First-principles data

According to PBE, LaNiC2 in Amm2 has a unit cell volume (8 atoms) of 112.1 Å³.

At the HSE06 level, MgAs2O6 in C2/c shows a unit cell volume of 966.2 Å³ and a number of formula units Z of 8.

At the r2SCAN+rVV10 level, Cs3Ag4C16F7 in Pm shows a unit cell volume (30 atoms) of 433.8 Å³.

At the HSE06 level, LiPO3 in I-42d shows a unit cell volume of 459.6 Å³, a number of atoms in the cell of 40 and a volume per atom of 11.49 Å³.

According to HSE06, LaPdGa3 intermetallic in I4mm has a unit cell volume (10 atoms) of 201.2 Å³ and a volume per atom of 20.12 Å³.

According to vdW-DF-C09, SbAlCl6 in C2/m has a conventional cell volume (32 atoms) of 885.5 Å³.

According to MACE-MPA-0 (machine-learned potential), Na2Mn2AsBi in P4mm has a conventional cell volume (6 atoms) of 139.8 Å³ and a volume per atom of 23.31 Å³.

According to PET-MAD-S 1.6 (machine-learned potential), LaLuP2 (lanthanum lutetium phosphide) in P4/mmm has a volume of the unit cell (Z = 1) of 97.57 Å³ and a volume per atom of 24.39 Å³.

According to BEEF-vdW, MgBeZn2Se4 (magnesium beryllium zinc selenide) in I-42m has a unit cell volume (Z = 2) of 367.2 Å³.

At the PET-OMat-S (machine-learned potential) level, MnFePt3Ni3 in P-4m2 shows a volume of the conventional unit cell of 105.6 Å³ and a number of atoms in the cell of 8.

At the PBEsol level, Hf3TaO (hafnium tantalum oxide) in Pm-3m shows a conventional cell volume (5 atoms) of 85.24 Å³.

According to PBE, NiTa2O6 (nickel tantalum oxide) in P42/mnm has a cell volume (18 atoms) of 208.3 Å³.

At the PBEsol level, Co4BC in I422 shows a cell volume of 99.05 Å³ and a number of formula units Z of 2.

At the r2SCAN+rVV10 level, InAl4As5 (indium aluminum arsenide) in I-4m2 shows a volume of the conventional unit cell of 474.2 Å³ and a number of formula units Z of 2.

According to r2SCAN, HfNb2Sn intermetallic in P42/mmc has a cell volume of 157.0 Å³ and a number of formula units Z of 2.

According to PET-OMat-S (machine-learned potential), SnSi3CGe3 in R3m has a conventional cell volume (hexagonal axes) of 491.2 Å³ and a number of atoms in the cell of 24.